Simulation summary

Y2C electride, (0001) biaxial strain, ε = -0.8%
functional: r2SCAN meta-GGA
lowest optical-branch frequency at the BZ center (negative for an imaginary mode): 130.8 cm^-1

Sb2TlO4F [C2/m, monoclinic]
functional: SevenNet-0 (machine-learned potential)
lowest optical-branch frequency at the BZ center (negative for an imaginary mode): 36.14 cm^-1